Calculated properties

| Compound | Symmetry | Method | Spectral reflectance R(λ) at 450 nm [%] | Spectral reflectance R(λ) at 550 nm [%] | Spectral reflectance R(λ) at 633 nm [%] | Spectral reflectance R(λ) at 650 nm [%] |
|---|---|---|---|---|---|---|
| lithium yttrium sulfide (LiY$_{4}$S$_{5}$) | I4/m | r²SCAN | 4 | 45 | 69 | 71 |
| CaNi4Si4 | I4/m | r²SCAN | 51 | 55 | 50 | 50 |
| intermetallic Pt$_{5}$Cu$_{3}$ | P1 | r²SCAN | 64 | 69 | 72 | 72 |
| intermetallic Y$_{6}$Ga$_{2}$Al | Immm | r²SCAN | 47 | 51 | 53 | 53 |
| SrIn2Ga | P4/nmm | r²SCAN | 65 | 61 | 64 | 64 |
| intermetallic YPdZn$_{4}$ | Cmcm | r²SCAN | 56 | 69 | 74 | 74 |
| Ta2Si | I4/mcm | r²SCAN | 51 | 51 | 50 | 50 |
| intermetallic CuAu$_{5}$ | P$\bar{6}$2m | r²SCAN | 53 | 62 | 66 | 69 |
| calcium zinc gallium germanide (Ca$_{2}$Zn$_{4}$GaGe$_{3}$) | P$\bar{4}$m2 | r²SCAN | 56 | 47 | 48 | 49 |
| intermetallic Mg$_{3}$Hf$_{2}$Zr$_{2}$ | Cmmm | r²SCAN | 63 | 68 | 68 | 68 |
| intermetallic YV$_{6}$Sn$_{6}$ | P6/mmm | r²SCAN | 42 | 45 | 47 | 48 |
| gadolinium nickel boride (GdNi$_{4}$B) | P6/mmm | r²SCAN | 57 | 61 | 61 | 60 |
| intermetallic PtAu$_{5}$ | Cmmm | r²SCAN | 55 | 62 | 69 | 70 |
| BaMg6Tl2 | P4/mmm | r²SCAN | 73 | 69 | 73 | 72 |
| strontium nickel silver germanide (SrNiAgGe) | P4/nmm | r²SCAN | 42 | 54 | 59 | 59 |
| C15 Os$_{2}$La | - | r²SCAN | 57 | 65 | 72 | 73 |
| zirconium gold carbide (Zr$_{2}$AuC) | Cmcm | r²SCAN | 44 | 46 | 46 | 46 |
| intermetallic Ti$_{2}$Co$_{2}$Ga | P4/mbm | r²SCAN | 57 | 58 | 56 | 56 |
| intermetallic MoCrMn$_{4}$ | F$\bar{4}$3m | r²SCAN | 57 | 57 | 57 | 57 |
| intermetallic MnPdAl$_{2}$ | P4/mmm | r²SCAN | 43 | 40 | 38 | 41 |
| intermetallic Zr$_{6}$InSn | P$\bar{6}$m2 | r²SCAN | 52 | 55 | 54 | 54 |
| intermetallic MgZn$_{2}$Ga | Cmcm | r²SCAN | 77 | 72 | 69 | 68 |
| intermetallic YNiZn$_{4}$ | P$\bar{6}$m2 | r²SCAN | 45 | 49 | 52 | 54 |
| barium strontium platinum boride (Ba$_{2}$SrPt$_{7}$B$_{2}$) | R$\bar{3}$m | r²SCAN | 46 | 48 | 55 | 56 |